Simulation summary

PBEsol+DMFT run on Nb₂C (P3̄m1) finished: electronic heat capacity coefficient = 2.931 mJ/(mol K²); vs observed: NbC0.5 (alloy, orthorhombic): Sommerfeld coefficient 0.839 mJ/(mol K²)
PBEsol+DMFT run on Heusler MgNi₂In finished: electronic heat capacity coefficient = 6.516 mJ/(mol K²)